DFT results

C15 Co2Nb; r2SCAN; interband ε2 (3 eV) 29; interband ε2 (5 eV) 9.2
CuBC4N4 (space group P-43m); r2SCAN; nearest neighbours (C–N) 1.15 Å; nearest neighbours (B–C) 1.58 Å; nearest neighbours (Cu–N) 1.93 Å
BaCu2GaAl2 (space group Cmcm); r2SCAN; resistivity times mean free path along worst axis 77.2 ×10⁻¹⁶ Ω m²
AgScSe3Sn (space group Cmcm); r2SCAN; field gradient Vzz (Sn) -11.6 ×10²¹ V/m²; field gradient's asymmetry (Sn) 0.82
lithium cyanide (space group Pnma); diffusion Monte Carlo on cohesion (with LDA's fixed nodes); cohesive energy by diffusion Monte Carlo 5.045 eV per atom
Bi2ScTi2Zr (space group I4mm); PBEsol; lowest optical phonon at the zone centre (negative if imaginary) 71.66 cm⁻¹
BaCu2Te2 (space group I4/mmm); HSE06; volume 26 Å³/atom
K2MoBr4Cl2 (space group C2/m); HSE06; calculated band gap 1.3 eV
Cd8O16TiZr3 (space group P2); HSE06; median energy of the optical transitions 8.661 eV
TaCrRh6 (space group P4/mmm); r2SCAN; magnetic moment 0.0 μB/atom
Co2Fe (space group Fmmm); r2SCAN; volume 11 Å³/atom
rhombohedral BiAlO3 (space group R3c), interstitial H, in the growth that favours it most; r2SCAN with HSE06 band edges; formation energy with Fermi level in mid gap 0.97 eV
SrZn2O3 (space group Immm); r2SCAN; energy above hull 33 meV/atom; cohesive energy 4.27 eV/atom; density 5.99 g/cm³
rhombohedral double perovskite Ba2BiO6Sb; r2SCAN; highest phonon frequency 687 cm-1; mean phonon frequency 257 cm-1; Debye temperature of the mean phonon frequency 494 K; widest phonon gap 58 cm-1; zero point energy 47.9 meV/atom; isochoric specific heat at 298 K 0.303 J/(g K)
AgBiNa2 (space group Cmcm); PBEsol; volume 27 Å³/atom
4H-zinc monosulfide (space group P6_3mc), V_Zn defect, Wyck. 2b, frac. coords. 1/3 2/3 0.25; HSE06 (remark: further charges may be stable); transition level above valence band (+2/0) 0.64 eV; transition level below conduction band (+2/0) 2.77 eV; transition level above valence band (0/-2) 0.99 eV; transition level below conduction band (0/-2) 2.42 eV